Simulation summary

| Crystal | Space group | Case | Functional | n-type Seebeck coefficient S (10¹⁹ cm⁻³, 900 K, AMSET) [μV/K] | Maximum n-type power factor at 900 K (AMSET) [μW/(cm K²)] | (S²σ)_max along the best-performing axis (n-type, T = 900 K, AMSET) [μW/(cm K²)] | n-type power factor anisotropy at 900 K (AMSET, best-axis peak over worst-axis value at the same doping) | Maximum n-type thermoelectric figure of merit at 900 K for an assumed κL |
|---|---|---|---|---|---|---|---|---|
| Ag1 Sc1 Te2 | R3m | temperature: 900, bands: hse06, carriers: electrons, doping: 19 | AMSET without the carriers' screening of phonons (r²SCAN's bands fitted to HSE06's, with spin-orbit coupling) | -470 | 25.8 | 34.3 | 3.9 | 1.25 |